compound, space group, case, functional, remark, result
triclinic C4H20B20Te4, P-1, -, r2SCAN+rVV10, -, average QTAIM charge of C -1.61 e; average QTAIM charge of H -0.60 e; average QTAIM charge of B 0.84 e; average QTAIM charge of Te 0.40 e
amorphous zirconium titanium aluminum oxide (Zr0.54Ti0.26Al0.2O1.9), -, -, DFT-r2SCAN, a learned potential made the glass, static k value 21.207
VPd5, Cmmm, -, SOGGA, -, formation energy per atom -0.22 eV per atom
tetragonal WInBa2O6, I4/mmm, -, r2SCAN+U, -, formation energy relative to the convex hull 22 meV atom⁻¹; mass per unit volume 7.82 g cm⁻³
tetragonal Sn2PtFeNb2, I-42d, -, r2SCAN + spin-orbit coupling, "The undoped crystal's own electrons and holes change the coefficient by 10 μV/K or more up to 10¹⁸ per cm³ at 600 K and up to 10¹⁹ at 900 K, and the second set's often at heavier doping and lower temperature too. Those values, of which some even have their sign reversed, hang on the gap, and on giving electrons and holes the same relaxation time. HSE06 gives these bands a gap of 1.08 eV", intrinsic σ/τ along the a axis at 600 K 0.022 ×10¹⁸ per Ω m s; intrinsic σ/τ along the a axis at 900 K 0.34 ×10¹⁸ per Ω m s; undoped conductivity σ along lattice vector c divided by scattering time τ at 600 K 0.017 ×10¹⁸ per Ω m s; undoped conductivity σ along lattice vector c divided by scattering time τ at 900 K 0.24 ×10¹⁸ per Ω m s
cubic ZnPtMn2, F-43m, -, DFT-r2SCAN, -, ⟨V_Bader⟩(Mn) 11.9 Å^3; ⟨V_Bader⟩(Pt) 21.7 Å^3; ⟨V_Bader⟩(Zn) 12.2 Å^3
SrCo2B2N, I4/mmm, at 5 GPa, DFT-HSE06, -, lowest optical phonon frequency at Γ (imaginary shown as negative) 162.8 1/cm
orthorhombic SnClBr, Pnma, -, DD-r2SCANH, -, calculated largest eigenvalue gap in the neighborhood of the Fermi level 4.008 eV; calculated highest occupied to lowest unoccupied eigenvalue gap 4.008 eV
akimotoite (magnesium metasilicate), -, substitutional N on the O site (N_O), r2SCAN with HSE06 band edges, -, triple donor level (3+/2+) below Ec 7.57 eV; transition level (2+/0) above Ev 1.63 eV; transition level (2+/0) below Ec 6.51 eV; acceptor level (0/1-) above Ev 3.32 eV; acceptor level (0/1-) below Ec 4.82 eV
orthorhombic AlGaAuCa, Amm2, -, DFT-r2SCAN, -, density of electronic states at εF 0.26 per eV per atom
Ca2ScGaS5, Cmc21, -, DFT-r2SCAN, -, optical dielectric constant 5.76; ε_ionic 10.2; RI 2.40; double refraction 0.083; sub-bandgap reflectance 0.170; electronic part of the polarisability (αel) 27.8 Å³ per formula unit
PbGe4C, P3m1, on the lattice of SnGe4C, DFT-PBEsol, -, lowest optical phonon frequency at Γ (imaginary shown as negative) 25.71 1/cm
rhombohedral TiNa6Br8, R-3m, -, r2SCAN+U+rVV10, -, conduction-band density-of-states effective mass 4.3 mₑ; CB effective density of states at 300 K 2.2e+20 cm^-3; ΔE to next CB (same spin) 0.48 eV; energy offset to the CBM of the other spin channel 0.56 eV; mh* 17 mₑ; DOS effective mass m*_DOS (holes) 8.9 mₑ
Ba2TcO4, I4/mmm, -, SevenNet-l3i5 (machine-learned potential), -, average volume per atom 16.0 Å^3/atom
O3-RhNaO2, -, self-trapped hole, DFT-r2SCAN, -, polaron binding energy 0.13 eV; energy level above the valence band maximum 0.32 eV; lattice distortion energy 0.19 eV
Ba4Bi2O, I4mm, -, DFT-HSE06, -, calculated E_gap 1.07 eV
tetragonal Cu2Pt3Mo, P4/mmm, "(101) slab, film thickness 10.7 Å", DFT-PBEsol, -, surface energy 2.41 J/m^2
CaLaCuTe2Se, Cmcm, -, r2SCAN+rVV10, -, energy spacing of the two uppermost valence bands 0.08 eV
monoclinic Al2GaN3, Cc, -, DFT-r2SCAN, -, √⟨u²⟩ per Cartesian component for Ga at 0 K 0.035 Å; √⟨u²⟩ per Cartesian component for Al at 0 K 0.041 Å; √⟨u²⟩ per Cartesian component for N at 0 K 0.048 Å
orthorhombic NpCs2Te3, Cmcm, -, r2SCAN+rVV10, -, calculated minimum direct band gap 0.27 eV; calculated band-gap energy (incl. SOC) 0.25 eV
cubic PtMoVTi, F-43m, -, MACE-MPA-0 (machine-learned potential), -, K0 228 GPa
monoclinic Tm2NdNa3Te6, C2/m, -, r2SCAN+rVV10, 4f levels left out, formation energy relative to the convex hull 4 meV atom⁻¹; mass per unit volume 5.85 g cm⁻³; DFT+SOC formation energy -1.538 eV per atom
orthorhombic CrAsSe, Pca2_1, -, DFT-HSE06, -, calculated minimum direct band gap 1.91 eV
monoclinic Sr2CN2Cl2, C2/m, "antisite N on the Cl sublattice (N_Cl), under the most favorable growth conditions for the defect", r2SCAN with HSE06 band edges, further charges may be stable, "formation energy (charge +1, Fermi level at VBM) 2.52 eV; formation energy (charge 0, Fermi level at VBM) 3.51 eV; formation energy (charge -1, Fermi level at VBM) 6.04 eV; formation energy (charge -2, Fermi level at VBM) 9.57 eV"
Pt3CuB, C2/m, -, DFT-r2SCAN, -, absorption cross section per unit volume of a small sphere in water from 400 to 700 nm 21 μm²/μm³; absorption cross section per unit volume of a small sphere in water from 700 to 1350 nm 4.3 μm²/μm³
triclinic C7H7NO5S, P-1, -, r2SCAN+rVV10, -, energy spacing of the two uppermost valence bands 0.02 eV
ZnAl2Se4, I-42m, -, DFT-PBEsol, -, lowest optical phonon frequency at Γ (imaginary shown as negative) 84.47 1/cm; average κL at 300 K 8.199 W m-1 K-1; in-plane (⊥ c) lattice thermal conductivity at 300 K 8.776 W m-1 K-1; lattice thermal conductivity κL along c at 300 K 7.045 W m-1 K-1; mean κ_lat of the monoisotopic crystal at T = 300 K 8.546 W m-1 K-1
Cd3In, Pm-3m, -, DFT-r2SCAN, -, "real relative permittivity (n² − k²) at 633 nm -36; optical dielectric constant (imaginary part, 633 nm) 12"
amorphous silicon yttrium lanthanum oxide (Si0.49Y0.37La0.14O1.745), -, -, DFT-HSE06, a learned potential made the glass, calculated electronic band gap taking tail states into account 5.737 eV
tetragonal IrCrO4, I4_1md, -, DFT-r2SCAN, -, rigidity modulus 109 GPa; Young's modulus 286 GPa
BiNpN, P4/nmm, -, DFT-r2SCAN, -, magnetization M 1.14 Bohr magnetons per atom
tetragonal Ba2YTaO6 (barium yttrium tantalate), I4/m, "Ta monovacancy (V_Ta), under the most favorable growth conditions for the defect", r2SCAN with HSE06 band edges, further charges may be stable, E_form (EF at midgap) 4.12 eV